{"formula": "Ag₂InGaS₄", "sg": "No. 82", "case": "temperature: 300", "xc": "GGA-PBEsol", "lattice thermal conductivity along c at 300 K by the Boltzmann equation in PBEsol [W/(m K)]": 1.03}